Simulation summary

| Crystal | Space group | Method | E<sub>form</sub>(RPA) normalised by the number of O atoms [eV] |
|---|---|---|---|
| orthorhombic LaYO3 | Pnma | derived from the RPA on formation and cohesion (on PBEsol's orbitals) | -6.17 |